First-principles data

TbCoO$_3$ (space group Pnma) by r²SCAN+U -> electron effective mass 1.30 m_0